Computed values

VIr2Zn2 (space group Cmmm, No. 65) by DFT-r2SCAN → log moment slope with log volume 1.67, hydrostatic bulk modulus 170 GPa
FeCu3 (space group P4/mmm, No. 123) by DFT-r2SCAN → log moment slope with log volume 0.47, hydrostatic bulk modulus 160 GPa
EuIrAl4Si2 (space group P4/mmm, No. 123) by DFT-r2SCAN → log moment slope with log volume -0.03, hydrostatic bulk modulus 103 GPa
MgTi2CoIr2Al2 (space group P-4m2, No. 115) by DFT-r2SCAN → log moment slope with log volume 1.22, hydrostatic bulk modulus 176 GPa
FeRh3 (space group I4/mmm, No. 139) by DFT-r2SCAN → log moment slope with log volume 0.77, hydrostatic bulk modulus 243 GPa
La3RuSn (space group Pm, No. 6) by DFT-r2SCAN → log moment slope with log volume 2.63, hydrostatic bulk modulus 50.9 GPa
La6SnO12 (space group P-1, No. 2) by DFT-r2SCAN → log moment slope with log volume 0.60, hydrostatic bulk modulus 128 GPa
Hf2Co2Ir2ZnAl (space group P-4m2, No. 115) by DFT-r2SCAN → log moment slope with log volume 1.63, hydrostatic bulk modulus 190 GPa